Calculated properties

formula  space group  method  result
Mg2Cd2HgSe5  Imm2  r2SCAN  volume of the conventional unit cell 558.1 Å³; number of formula units Z 2
TiMoFe4  F-43m  r2SCAN  unit cell volume (Z = 4) 314.6 Å³; volume per atom 13.11 Å³
SrMg3Se4  Pm-3m  PBEsol  unit cell volume (Z = 1) 185.5 Å³; volume per atom 23.19 Å³
cinnabar-type HgSe  P3221  rev-vdW-DF2  unit cell volume 161.0 Å³; number of atoms in the cell 6
TiCoSi  P-62m  PBE  cell volume (9 atoms) 116.7 Å³
Pb2PNbO6  Pmm2  PBEsol  conventional cell volume 139.4 Å³; number of atoms in the cell 10
In3AlP3As  Pm  PBEsol  unit cell volume (8 atoms) 197.7 Å³
chalcopyrite CuGaTe2  -  SevenNet-0+D3(BJ) (machine-learned potential)  volume of the unit cell (16 atoms) 429.1 Å³
Ta10NiPt  C2/m  EAM (force field)  unit cell volume (Z = 2) 417.1 Å³; volume per atom 17.38 Å³
ScVO4  Pnma  r²SCAN+rVV10  conventional cell volume 311.3 Å³; number of formula units Z 4
WMoO6  P4/mmm  PET-OMat-S (machine-learned potential)  unit cell volume 113.0 Å³; number of atoms in the cell 8
monoclinic CaGe2O5  -  PBE  cell volume 379.8 Å³; number of formula units Z 4
CuInSe2  Fdd2  PBE  conventional cell volume 813.9 Å³; number of formula units Z 8
GeSi2N4  P21/m  PET-MAD-S 1.6 (machine-learned potential)  unit-cell volume (14 atoms) 153.9 Å³
Ca8As2S5  Cmc21  r²SCANh  cell volume V 1502 Å³; number of formula units Z 4; volume per atom 25.04 Å³
SbAs  R3m  PBEsol  unit cell volume (hexagonal axes, 6 atoms) 150.7 Å³; volume per atom 25.12 Å³
RbC3O3  C2/m  r²SCAN+rVV10  cell volume V 373.0 Å³; number of atoms in the cell 28
gamma-InSe  -  rev-vdW-DF2  unit cell volume (hexagonal axes) 358.3 Å³; number of atoms in the cell 12; volume per atom 29.86 Å³
BiScO4  P2/c  HSEsol  unit cell volume 146.4 Å³; number of atoms in the cell 12
orthorhombic LaScO3  Pnma  PBE+D3  unit cell volume (Z = 4) 265.2 Å³; volume per atom 13.26 Å³
KAgCdS2  P2/c  optB88-vdW  unit cell volume (Z = 2) 256.2 Å³; volume per atom 25.62 Å³
Pt5SiP  P4/mmm  LDA  cell volume (Z = 1) 101.8 Å³
Sc2Si2S7  P21/c  r2SCAN  unit cell volume (44 atoms) 920.5 Å³; volume per atom 20.92 Å³
Cs2GeO3  Cmce  r²SCAN+rVV10  volume of the unit cell (48 atoms) 1010 Å³; volume per atom 21.05 Å³